Crystal & Symmetry & Theory & ΔE_hull [meV per atom] & Cohesive energy [eV per atom] & Total DOS at the Fermi energy [per eV per atom] & Unenhanced Sommerfeld coefficient γ [mJ/(mol K²)] & Mass density [g/cm3] & SOC-corrected formation energy [eV per atom] \\
\hline
V3Ru2Pt3 & Immm & r²SCAN & 62 & 5.90 & 0.80 & 15.12 & 13.76 & -0.442 \\